Computed values

crystal & space group & system & method & remark & result \\
\hline
Mn$_2$(PO$_4$)F & C2/c, no. 15 & - & r²SCAN+U & - & percent change of axes for 1 percent of volume (a) 0.33; percent change of axes for 1 percent of volume (b) 0.33; percent change of axes for 1 percent of volume (c) 0.31 \\
α-NaFeO2-type KBiS$_2$ & - & substitutional N impurity at the S site, growth conditions giving the lowest defect formation energy & r²SCAN+rVV10 with HSE06 band edges & further charges may be stable & formation energy with Fermi level at valence band top (charge +3) 1.31 eV; formation energy with Fermi level at valence band top (charge +2) 2.08 eV; formation energy with Fermi level at valence band top (charge +1) 3.34 eV; formation energy with Fermi level at valence band top (charge -1) 4.27 eV \\